DFT results

Task: estimate the r²SCAN result for Ca6Al7 (space group R-3m).
Answer: E_above_hull 94 meV atom⁻¹, cohesive energy 3.11 eV per atom, Fermi-level density of states 0.54 per eV per atom, unrenormalized Sommerfeld coefficient γ0 16.6 mJ/(mol K²) and D_calc 2.24 g/cm3